DFT results

formula	symmetry	method	result
orthorhombic CoHfGe	Pnma, no. 62	DFT-PBEsol	unit-cell volume (12 atoms) 176.2 Å³; volume per atom 14.68 Å³
hexagonal Ti3MgC2	P6_3/mmc, no. 194	DFT-r2SCAN	unit-cell volume 164.8 Å³; number of formula units Z 2
Fe3Ga2C	P4132	DFT-PBE	unit-cell volume (24 atoms) 261.6 Å³; volume per atom 10.90 Å³
Si2O3NH	R3m	r²SCAN+rVV10	unit-cell volume (hexagonal axes, 63 atoms) 960.1 Å³
Ti3Ir	P4/mmm	GAM	unit-cell volume (4 atoms) 62.47 Å³
tetragonal Al2Re3	I4/mmm, no. 139	DFT-r2SCAN	unit-cell volume (Z = 2) 142.4 Å³
hexagonal PtLuAs	P6_3/mmc, no. 194	DFT-r2SCAN	unit-cell volume 116.7 Å³; number of atoms in the cell 6
rhombohedral CaSrNBr	R-3m, no. 166	DFT-r2SCAN	unit-cell volume (hexagonal axes) 536.9 Å³; number of formula units Z 6
monoclinic CsSnCl3	P21/c	r²SCAN+rVV10	unit-cell volume 661.6 Å³; number of atoms in the cell 20; volume per atom 33.08 Å³
tetragonal spinel TiZn2O4	-	DFT-HSE06	unit-cell volume 303.0 Å³; number of atoms in the cell 28; volume per atom 10.82 Å³
trigonal ZnPd2Y3	P-3m1, no. 164	DFT-r2SCAN	unit-cell volume (Z = 2) 261.7 Å³; volume per atom 21.81 Å³
tetragonal GaPdLa2	P4/mmm, no. 123	DFT-PBEsol	unit-cell volume (Z = 1) 98.60 Å³
triclinic WCrF7	P-1, no. 2	r²SCAN+U+rVV10	unit-cell volume 443.5 Å³; number of formula units Z 4
SnGe2Te3	Cm	DFT-PBE	unit-cell volume 363.2 Å³; number of atoms in the cell 12
triclinic SnCdCuAgSeS3	P1, no. 1	DFT-PBEsol	unit-cell volume (8 atoms) 183.5 Å³; volume per atom 22.94 Å³
tetragonal GaTlSb2	P4/mmm, no. 123	SCAN	unit-cell volume (Z = 1) 105.8 Å³